crystal  space group  functional  colour CIELAB (L*)  colour CIELAB (a*)  colour CIELAB (b*)  colour CIELAB (C*)
SnInCu  #216  r²SCAN  92  -1  1  1